Formula; Symmetry; Functional; Result
TbPt2Si; Pnma; r²SCAN; "average volume of terbium atoms by Bader partitioning 15.3 Å³; average volume of platinum atoms by Bader partitioning 21.5 Å³; average volume of silicon atoms by Bader partitioning 11.7 Å³"
Y-Fe-Ga compound Y6Fe2Ga; Immm; r²SCAN; "average volume of yttrium atoms by Bader partitioning 22.0 Å³; average volume of iron atoms by Bader partitioning 28.5 Å³; average volume of gallium atoms by Bader partitioning 40.5 Å³"
cesium yttrium tin bromide (CsYSnBr6); P312; r2SCAN+rVV10; "average volume of cesium atoms by Bader partitioning 40.6 Å³; average volume of yttrium atoms by Bader partitioning 14.9 Å³; average volume of tin atoms by Bader partitioning 23.6 Å³; average volume of bromine atoms by Bader partitioning 43.4 Å³"
TaOBrCl2; C2/m; r2SCAN+rVV10; "average volume of tantalum atoms by Bader partitioning 10.6 Å³; average volume of oxygen atoms by Bader partitioning 14.4 Å³; average volume of bromine atoms by Bader partitioning 35.8 Å³; average volume of chlorine atoms by Bader partitioning 29.0 Å³"
Pb2OsO6H; Cm; r²SCAN; "average volume of lead atoms by Bader partitioning 21.2 Å³; average volume of osmium atoms by Bader partitioning 9.8 Å³; average volume of oxygen atoms by Bader partitioning 13.9 Å³; average volume of hydrogen atoms by Bader partitioning 2.0 Å³"
La-Mg-Pd-Al compound La2MgPd4Al3; P-4m2; r²SCAN; "average volume of lanthanum atoms by Bader partitioning 22.7 Å³; average volume of magnesium atoms by Bader partitioning 6.7 Å³; average volume of palladium atoms by Bader partitioning 29.3 Å³; average volume of aluminum atoms by Bader partitioning 10.9 Å³"
Ca2SiO4; C2/c; r²SCAN; "average volume of calcium atoms by Bader partitioning 12.1 Å³; average volume of silicon atoms by Bader partitioning 2.8 Å³; average volume of oxygen atoms by Bader partitioning 16.0 Å³"
Pd-Pt-Cu compound Pd4Pt5Cu2; C2/m; r²SCAN; "average volume of palladium atoms by Bader partitioning 14.3 Å³; average volume of platinum atoms by Bader partitioning 16.2 Å³; average volume of copper atoms by Bader partitioning 10.6 Å³"